Simulation summary

[PBEsol+SOC] Fe2Zn3 (P-3m1) (remark: another spin order may be lower): total spin moment = 4.11 μB per formula unit
[r²SCAN] MgZr(BO3)2 (R-3): net moment per formula unit = 0.00 μB
[r2SCAN+rVV10] Al2SiTe (C2/m): total spin moment = 0.00 μB per formula unit
[r2SCAN+U] Mn3Cr3Sb2O16 (Cm): net moment = 17.00 μB per formula unit
[r²SCAN] CsFe4As3P (Amm2): magnetic moment = 0.00 μB/formula unit
[optB88-vdW] tetragonal MoO2: net magnetic moment = 1.93 μB/formula unit
[r²SCAN] BaSrFe2O6 (R-3m): total spin moment per formula unit = 3.0 μB
[r²SCAN] Dy3Ni7Be2 (R-3m) (remark: 4f moments left out): magnetic moment = 0.00 μB per formula unit
[r2SCAN+rVV10] SnS (P6_3mc): net moment = 0.00 μB/formula unit
[PBEsol+U] AuCrO2 (Cmcm): net magnetic moment = 0.00 μB per formula unit
[DFT-LDA] La2NiO4 (I4/mmm): magnetic moment per formula unit = 0.00 μB
[r²SCAN] Ti2Ag (I4/mmm): magnetic moment per formula unit = 0.00 μB
[r2SCAN+rVV10] RuIrF6 (R-3): total spin moment per formula unit = 1.00 μB
[optB86b-vdW] Fe2SiO4 (Pnma) (remark: in its own antiferromagnetic order): total magnetic moment = 0.00 μB per formula unit
[r2SCAN+U] HfV3O9 (Cc) (remark: the magnetic order is undecided): magnetic moment = 1.00 μB per formula unit
[HSE] Eu2CN2O2 (P-3m1): magnetic moment per formula unit = 12.00 μB